Simulation summary

- Au₂CdSiSe₄ in I4̄, tetragonal: PBEsol unit cell volume 396.8 Å³, number of atoms in the cell 16, volume per atom 24.80 Å³
- tetragonal strontium molybdate: PBEsol unit cell volume (Z = 4) 345.9 Å³